With r²SCAN, we obtain for Lu2Rh3Al9 in Cmcm a unit cell volume of 905.0 Å³, a number of formula units Z of 4 and a volume per atom of 16.16 Å³.
With PBEsol, we obtain for AlZr6SiC4 in P-6m2 a cell volume V (12 atoms) of 182.9 Å³.
Calculations on CdI2Cl in C2 with HSE06 yield a volume of the unit cell (Z = 4) of 743.0 Å³.
With PBEsol, we obtain for Na4CuF5 in R-3m a volume of the unit cell (hexagonal axes, Z = 3) of 392.4 Å³.